First-principles data

crystal  space group  case  functional  remark  result
amorphous ZrO2  -  Eu on Zr's site, mean over sites  DFT (r2SCAN)  the same calculation in HSE06 failed its lab check; a learned potential made the glass  transition level above valence band (0/-1) 0.33 eV; transition level above valence band (-1/-2) 2.97 eV
ordered Mg0.75Zn0.25O  P4/mmm  native Zn interstitial (Zn_i)  hybrid DFT (HSE06)  further charges may be stable  transition level above valence band (+2/+1) 3.73 eV; transition level below conduction band (+2/+1) 0.79 eV; transition level above valence band (+1/0) 3.99 eV; transition level below conduction band (+1/0) 0.54 eV
α-gallium sesquioxide  R-3c  S replacing O (S_O)  hybrid DFT (HSE06)  further charges may be stable  transition level above valence band (+2/0) 1.83 eV; transition level below conduction band (+2/0) 2.79 eV
BeCd4S5  I-4  S on the Cd site (S_Cd)  r²SCAN with HSE06 band edges  further charges may be stable  transition level above valence band (+2/+1) 0.22 eV; transition level below conduction band (+2/+1) 2.38 eV; transition level above valence band (+1/0) 0.71 eV; transition level below conduction band (+1/0) 1.89 eV; transition level above valence band (0/-2) 1.98 eV; transition level below conduction band (0/-2) 0.62 eV
hafnium(IV) silicate  I4_1/amd  Al–N complex (Al_Si–N_O)  DFT (r2SCAN)  Al_Si–N_O(+4) has rearranged away from the named sites  transition level above valence band (+4/+3) 0.31 eV
CdZn4Se5  I-4m2  F on Se's site, site 2c at 0 0.5 0.25  r²SCAN with HSE06 band edges  -  transition level above valence band (+1/-1) 1.93 eV; transition level below conduction band (+1/-1) 0.18 eV
AlTlGeS3  P2_1/m  Mn replacing Ge (Mn_Ge)  r²SCAN with HSE06 band edges  further charges may be stable  transition level above valence band (0/-2) 0.76 eV; transition level below conduction band (0/-2) 0.35 eV
BeCu2SiSe4  I-42m  Li replacing Be (Li_Be)  r²SCAN with HSE06 band edges  -  transition level above valence band (0/-1) 0.08 eV; transition level below conduction band (0/-1) 1.62 eV